At the r²SCAN+U level, alpha-niobium oxyphosphate shows a volume of the unit cell (Z = 2) of 169.1 Å³.

At the r²SCAN level, Al$_5$PtTi$_4$ in P4/mmm shows a volume of the unit cell of 157.4 Å³, a number of formula units Z of 1 and a volume per atom of 15.74 Å³.

At the r²SCAN level, Ba$_2$O$_3$Zn in C2/c shows a volume of the unit cell (Z = 8) of 835.7 Å³.

According to GGA-PBEsol, Ir$_3$Ni in P$\bar{6}$m2 has a volume of the unit cell (4 atoms) of 53.27 Å³ and a volume per atom of 13.32 Å³.

According to GGA-PBE, ordered TaMo$_{0.5}$W$_{0.5}$Si$_4$ in C222 has a volume of the unit cell (24 atoms) of 342.6 Å³.

According to PET-OMAD-S (machine-learned potential), ordered Sc$_{0.5}$Al$_{0.5}$YN$_2$ in Cmmm has a volume of the unit cell (16 atoms) of 197.8 Å³ and a volume per atom of 12.37 Å³.

According to GGA-PBEsol, InMo$_4$Se$_8$ in F$\bar{4}$3m has a volume of the unit cell (Z = 4) of 1080 Å³.

According to r²SCAN, BeSiO3 in Ibam has a volume of the unit cell of 420.8 Å³ and a number of formula units Z of 8.

According to LDA, AlGa$_2$InSe$_6$ in C2/c has a volume of the unit cell of 919.1 Å³, a number of formula units Z of 4 and a volume per atom of 22.98 Å³.

According to PET-MAD-S 1.6 (machine-learned potential), Mo$_4$ScZr in F$\bar{4}$3m has a volume of the unit cell (24 atoms) of 438.2 Å³ and a volume per atom of 18.26 Å³.

At the SevenNet-l3i5 (machine-learned potential) level, Co$_2$CuO$_4$Sr in P4/mmm shows a volume of the unit cell (8 atoms) of 111.3 Å³.

According to MS-B86bl, Ag$_3$FO$_4$S in P$\bar{4}$3m has a volume of the unit cell (9 atoms) of 132.5 Å³ and a volume per atom of 14.72 Å³.

According to r²SCAN+rVV10, Cu$_2$GeTi in P4/mmm has a volume of the unit cell of 53.98 Å³ and a number of atoms in the cell of 4.

At the r²SCAN level, Na$_2$S$_3$Si in Cmc2$_1$ shows a volume of the unit cell (24 atoms) of 572.9 Å³.

At the r²SCAN+rVV10 level, BaZn3O4 in R-3m shows a volume of the unit cell (hexagonal axes) of 727.2 Å³ and a number of atoms in the cell of 48.

At the GGA-PBE level, Ti2NBr in P-6m2 shows a volume of the unit cell (4 atoms) of 55.01 Å³ and a volume per atom of 13.75 Å³.

At the GGA-PBE level, ellisite (AsS$_3$Tl$_3$) shows a volume of the unit cell (hexagonal axes, 21 atoms) of 614.0 Å³.

At the r²SCAN level, HgIr$_9$Sb$_2$Sn$_8$ in P$\bar{3}$m1 shows a volume of the unit cell of 405.4 Å³ and a number of atoms in the cell of 20.

At the r²SCAN level, Ba$_2$NdO$_6$Ru in C2/m shows a volume of the unit cell of 307.4 Å³ and a number of atoms in the cell of 20.

According to MACE-MPA-0 (machine-learned potential), Ca$_2$FeN$_2$ in C2/m (remark: not the ground state) has a volume of the unit cell (Z = 4) of 305.1 Å³.

At the r²SCAN level, chalcopyrite MgSiAs2 in I-42d shows a volume of the unit cell of 374.2 Å³ and a number of atoms in the cell of 16.

At the GGA-PBEsol level, AlGaNSb in P3m1 shows a volume of the unit cell of 139.1 Å³, a number of atoms in the cell of 8 and a volume per atom of 17.39 Å³.

At the HISS+SOC level, ordered Mg$_{0.5}$Zn$_{0.5}$S$_{0.25}$Se$_{0.75}$ in R3m shows a volume of the unit cell (hexagonal axes) of 563.8 Å³ and a number of atoms in the cell of 24.

At the MACE-MPA-0 (machine-learned potential) level, As$_2$Pt$_3$Se$_2$ in I2$_1$3 shows a volume of the unit cell (28 atoms) of 539.2 Å³ and a volume per atom of 19.26 Å³.

At the r²SCAN+rVV10 level, K$_4$S$_3$ in R$\bar{3}$m shows a volume of the unit cell (hexagonal axes) of 628.3 Å³, a number of formula units Z of 3 and a volume per atom of 29.92 Å³.

According to r²SCAN+rVV10, Co$_6$IrPt in P$\bar{6}$m2 has a volume of the unit cell (Z = 1) of 94.12 Å³.

At the GGA-PBE level, K₂AuAs in Cmcm shows a volume of the unit cell of 488.0 Å³ and a number of formula units Z of 4.

According to GGA-PBEsol, FH$_2$K$_3$ in P$\bar{3}$m1 has a volume of the unit cell (6 atoms) of 123.8 Å³.

According to GFN1-xTB (tight binding), Al3P2As in Imm2 has a volume of the unit cell (12 atoms) of 257.0 Å³ and a volume per atom of 21.42 Å³.

According to MACE-MPA-0 (machine-learned potential), C$_3$NTa$_2$W$_2$ in Fmm2 has a volume of the unit cell of 343.7 Å³, a number of formula units Z of 4 and a volume per atom of 10.74 Å³.

At the r²SCAN+rVV10 level, Li2Ag2TiSe4 in C222 shows a volume of the unit cell of 464.1 Å³, a number of atoms in the cell of 18 and a volume per atom of 25.78 Å³.

According to SOGGA, BiPd$_2$ in Cmc2$_1$ has a volume of the unit cell (Z = 8) of 437.4 Å³.